DFT results

CsAgVBr6 [C2] was studied in r²SCAN+U+rVV10 shifted to the HSE06 gap, where its principal refractive index at 589 nm (32° from a) equals 1.67, its n (λ = 589 nm, E at 36° to c) equals 2.15 and its index of refraction for b-polarized light (589 nm) equals 3.40.
C15H14BrN3O4 [P2_1] was studied in r²SCAN+rVV10 shifted to the HSE06 gap, where its principal refractive index at 589 nm (6° from a) equals 1.66, its index of refraction for b-polarized light (589 nm) equals 1.92 and its refractive index at 589 nm nearly normal to the ab plane equals 1.95.
Ge2 Mg1 Se3 [Immm] was studied in r²SCAN shifted to the HSE06 gap, where its refractive index along the a axis at 589 nm equals 5.28, its index of refraction for b-polarized light (589 nm) equals 5.29 and its index of refraction for c-polarized light (589 nm) equals 5.20.
Within r²SCAN shifted to the HSE06 gap, M-LiTa3O8 is found to have an index of refraction for b-polarized light (589 nm) of 2.12, a principal refractive index at 589 nm (41° from a) of 2.15 and a n (λ = 589 nm, E at 42° to c) of 2.23.
beta-sodium monouranate [Pbca] was studied in r²SCAN shifted to the HSE06 gap + SOC, where its refractive index along the a axis at 589 nm equals 1.94, its index of refraction for b-polarized light (589 nm) equals 1.93 and its index of refraction for c-polarized light (589 nm) equals 1.91.
Within r²SCAN+rVV10 shifted to the HSE06 gap, C13H21Cl2FN2Pd [P-1] is found to have an index of refraction at 589 nm along a principal axis tilted 45° from b of 1.62, a principal refractive index at 589 nm (39° from a) of 1.82 and a n (λ = 589 nm, E at 42° to c) of 1.84.
Within r²SCAN+rVV10 shifted to the HSE06 gap, Ba2 Cl1 N1 [R3m] is found to have a real part of the refractive index at 589 nm with the electric field perpendicular to c of 2.40 and an index of refraction for c-polarized light (589 nm) of 2.37.
Within r²SCAN+rVV10 shifted to the HSE06 gap, C10H4Cl5NO2S [P-1] is found to have an index of refraction at 589 nm along a principal axis tilted 46° from b of 1.78, a principal refractive index at 589 nm (33° from a) of 1.88 and a n (λ = 589 nm, E at 21° to c) of 2.15.
calcium ferrate(IV) (CaFeO3) [P-1] was studied in r²SCAN+U shifted to the HSE06 gap, where its index of refraction at 589 nm along a principal axis tilted 30° from b equals 2.19, its n (λ = 589 nm, E at 24° to c) equals 2.27 and its principal refractive index at 589 nm (30° from a) equals 2.71.
Within r²SCAN shifted to the HSE06 gap, F6 H1 Hg1 Na2 [Pnnm] is found to have a refractive index along the a axis at 589 nm of 1.55, an index of refraction for b-polarized light (589 nm) of 1.55 and an index of refraction for c-polarized light (589 nm) of 1.73.
Ag9 Ga1 S6 [P1] was studied in r²SCAN shifted to the HSE06 gap, where its index of refraction at 589 nm along a principal axis tilted 19° from b equals 2.99, its principal refractive index at 589 nm (48° from a) equals 3.03 and its refractive index at 589 nm nearly normal to the ab plane equals 3.12.
Within r²SCAN+rVV10 shifted to the HSE06 gap, Mo1 S4 Se4 W3 [P3m1] is found to have a real part of the refractive index at 589 nm with the electric field perpendicular to c of 4.65 and an index of refraction for c-polarized light (589 nm) of 3.24.